Calculated properties

Q: What does SevenNet-l3i5+D3(BJ) (machine-learned potential) give for MgZn3F8 [Immm]?
A: The unit-cell volume (24 atoms) is 282.3 Å³.

Task: estimate the r2SCAN result for SrScZrN₃ [Pmmn].
Answer: volume of the unit cell 176.2 Å³ and number of formula units Z 2

Q: What does PBE0 give for YAlF6 [Fm-3m]?
A: The unit-cell volume (32 atoms) is 503.0 Å³ and the volume per atom is 15.72 Å³.

Q: What does BEEF-vdW give for WTiS₂Se₂ [P6̄m2]?
A: The unit cell volume (Z = 1) is 129.5 Å³ and the volume per atom is 21.59 Å³.

Task: estimate the PBE result for In₂PSb [R3̄m].
Answer: volume of the unit cell (hexagonal axes) 298.2 Å³ and number of formula units Z 3

Task: estimate the PBEsol result for AgCuIn₂Te₃S [Cm].
Answer: unit cell volume 459.6 Å³ and number of formula units Z 2

Task: estimate the r2SCAN result for LaWN₂ [P4/mmm].
Answer: conventional cell volume 57.67 Å³ and number of formula units Z 1

Task: estimate the r2SCAN+rVV10 result for zincblende zinc polonide.
Answer: volume of the unit cell 248.6 Å³ and number of formula units Z 4